With PBE+D3(BJ), we obtain for Cd4S3Se (space group P3m1, trigonal) a cell volume of 204.9 Å³ and a number of formula units Z of 1.

Calculations on 15R-zinc sulfide with AM05+U yield a cell volume (hexagonal axes, Z = 15) of 567.2 Å³ and a volume per atom of 18.91 Å³.

With SevenNet-0 (machine-learned potential), we obtain for Cu2CdHfS2Se2 (space group Fmm2, orthorhombic) a cell volume (Z = 4) of 746.8 Å³.

With r2SCAN, we obtain for TiNb5 (space group Cmmm) a cell volume of 214.1 Å³, a number of formula units Z of 2 and a volume per atom of 17.85 Å³.